Calculated properties

r2SCAN meta-GGA gives Fe₂RhSn [F4̄3m] a site moments (Rh) of 0.40 μB and a site moments (Sn) of -0.05 μB.